{"formula": "SSiTe", "sg": "P2_1/c, monoclinic", "case": "holes in the valence band", "xc": "r²SCAN+SOC", "Seebeck coefficient at 600 K (doping 1e+18 per cm³) [μV/K]": 766, "Seebeck coefficient at 600 K (doping 1e+19 per cm³) [μV/K]": 567, "Seebeck coefficient at 600 K (doping 1e+20 per cm³) [μV/K]": 370, "Seebeck coefficient at 600 K (doping 1e+21 per cm³) [μV/K]": 177}